Simulation summary

monoclinic Ba2In3Ge in Cm | r2SCAN meta-GGA | C44: 25.1 GPa | C55: 19.2 GPa | C66: 20.1 GPa | C15: -8.6 GPa | C25: 8.3 GPa | C35: -4.3 GPa
monoclinic CsBaVSe4 in P21/m | r2SCAN + spin-orbit coupling | valence-band spin splitting Δv: 0.00 meV | VB spin-splitting coefficient α: 0.00 eV Å | spin splitting ΔCB: 0.00 meV | CB spin-splitting coefficient α: 0.00 eV Å